A (001)-cut slab of C1 Sb2 Ti4 (≈14-Å-thick layer with the outermost Ti substituted by V, indices in the ordered crystal's lattice basis) was studied in HSE06, where its magnetic moment equals 0.30 μ_B/atom. Within WC, Co3 Ru1 Y2 [#166] (constrained to the Sc2RuCo3 lattice) is found to have a magnetic moment of 0.26 μ_B/atom.